Calculated properties

Compound & Space group & Case & Functional & Remark & Result \\
\hline
BaAgF5 & C2/c & - & r²SCAN & - & distance to the next valence band 0.93 eV \\
YCu3S3 & P-31m & at 300 K & r²SCAN & - & lattice thermal conductivity within one 100 nm grain (a) 1.2 W/(m K); lattice thermal conductivity within one 100 nm grain (b) 1.2 W/(m K); lattice thermal conductivity within one 100 nm grain (c) 1.0 W/(m K) \\
HfMnSi & Pnma & - & r²SCAN & - & vibrational free energy (50 K) 42 meV/atom; vibrational free energy (100 K) 40 meV/atom; vibrational free energy (200 K) 26 meV/atom; vibrational free energy (298 K) 2 meV/atom; vibrational free energy (600 K) -111 meV/atom; vibrational free energy (1000 K) -319 meV/atom \\
Ba2BiNbO6 & C2/m & - & r²SCAN & - & energy above hull 22 meV/atom; cohesive energy 5.68 eV/atom; density 7.08 g/cm³; formation energy with spin-orbit coupling -2.645 eV/atom \\
Y6CuZn5 & Immm & - & r²SCAN & - & mean Bader charge (Y) 1.50 e; mean Bader charge (Cu) -1.60 e; mean Bader charge (Zn) -1.47 e \\
YBiSe3 & P21/m & Sn replacing Bi & r2SCAN+rVV10 with HSE06 band edges & - & unpaired electrons (charge +1) 0.00; unpaired electrons (charge 0) 1; unpaired electrons (charge -1) 0.00 \\
MnCo2B4 & Immm & spins up-down-up-down & rMS-RPBEl & doubtful: it includes the strain energy of another functional's geometry & energy relative to the parallel start 28.02 meV per Mn atom \\
Ca3RhZn & Pmmn & - & r²SCAN & - & plasma frequency 3.75 eV; rms Fermi velocity 5.31 ×10⁵ m/s; resistivity times mean free path 19.7 ×10⁻¹⁶ Ω m²; lowest plasma frequency 2.80 eV; highest plasma frequency 4.57 eV; resistivity times mean free path along best axis 14.3 ×10⁻¹⁶ Ω m² \\
B2 CoGa & - & at 15 GPa & HSE06 & - & calculated band gap 0.00 eV \\
Rb2SiH2F4 & C2/m & - & r²SCAN & - & elastic constant (C46) -4.3 GPa \\
P6/mmm TaB2(0001) on Pbcn BiVO4(010) & - & - & r2SCAN+rVV10 & this method failed a lab check: work of separation & work of separation 2.71 J/m² \\
Cs2(UO2)2(SeO4)3 & P-421m & - & r²SCAN & - & calculated least direct gap with spin-orbit coupling 2.50 eV \\
palmierite-type Ba3(PO4)2 & - & interstitial H atom & r2SCAN with HSE06 band edges & - & transition level above valence band (+1/-1) 4.75 eV; transition level below conduction band (+1/-1) 2.25 eV \\
MgZnGa & C2/m & - & r²SCAN & - & resistivity times mean free path along worst axis 13.1 ×10⁻¹⁶ Ω m² \\
Sn2Se3 & R-3m & nanosheet, 1 layer & r2SCAN+D3(BJ) & - & cleavage energy 0.34 J/m² \\
Sr2La2CoFeO8 & Amm2 & - & r²SCAN & - & volume 13.0 Å³ per atom \\
ThAuSi & P-6m2 & - & isotropic Eliashberg theory in r2SCAN & - & superconducting temperature by isotropic Eliashberg theory in r2SCAN 6.0 K \\
Pt3CuAl & Cmcm & - & r²SCAN & - & field gradient Vzz (Cu) -2.08 ×10²¹ V/m²; field gradient's asymmetry (Cu) 0.07; quadrupole coupling size (Cu) 11.1 MHz; highest NQR line (Cu) 5.54 MHz; field gradient Vzz (Al) -0.81 ×10²¹ V/m²; field gradient's asymmetry (Al) 0.05 \\
Sc5HfN6(010) surface & C2/m & 9.5 Å film & BEEF-vdW & - & work function 2.80 eV \\
GeSiC & Imm2 & +1.5% uniaxial strain along [100] & PBEsol & - & density of states within about 0.2 eV of the Fermi level 0.072 states/eV per atom; energy relative to the unstrained cell 1.357 meV/atom; uniaxial stress, positive in tension 2.721 GPa \\
Tl3InO3 & P21/m & - & r2SCAN+rVV10 & - & elastic constant (C46) -0.9 GPa \\
KHoMo2O8 & Pbcn & - & r²SCAN & - & rms displacement at 298 K (K, a) 0.169 Å; rms displacement at 298 K (K, b) 0.131 Å; rms displacement at 298 K (K, c) 0.133 Å; rms displacement at 298 K (Ho, a) 0.082 Å; rms displacement at 298 K (Ho, b) 0.100 Å; rms displacement at 298 K (Ho, c) 0.086 Å \\
Al2Se2S & I41md & - & r2SCAN+rVV10 & - & energy above hull 64 meV/atom; cohesive energy 4.21 eV/atom; density 3.02 g/cm³ \\
Nb5Pt & Cmmm & - & HSE06 & - & formation energy -0.30 eV per atom \\
Cu2ScTe3 & P21/m & - & r2SCAN+rVV10 & - & states at the Fermi level 0.34 per eV per atom \\
YMoN3 & Ama2 & +1.5% biaxial strain in the (010) plane, other dimensions held & HSE06 & - & calculated smallest direct gap 2.224 eV \\
Fr2KCrF6 & Fm-3m & - & r2SCAN+U & - & other spins edge below the valence band top 2.21 eV; other spins edge above the conduction band bottom 0.86 eV \\
Ag2P2O7 & C2/m & - & r²SCAN & - & largest spin moment within a sphere 0.44 μB \\
CaLa2Ag6 & P6/mmm & - & PBEsol & - & calculated band gap 0.00 eV \\
Tl3V2F7 & I4/mmm & - & HSE06 & - & sizes of the largest moments within atomic spheres (V) 2.25 μB \\
Hf6Ti6AlIn3 & Fmm2 & - & r²SCAN & - & mean distance from In to its 12 nearest neighbours 3.045 Å \\
Sr6RuIr2O12 & C2/m & - & r²SCAN & - & density 6.90 g/cm³ \\